| Crystal | Space group | Method | Conventional cell volume [Å³] | Number of atoms in the cell |
|---|---|---|---|---|
| tetragonal Fe₃B | I4̄, No. 82 | r2SCAN | 314.6 | 32 |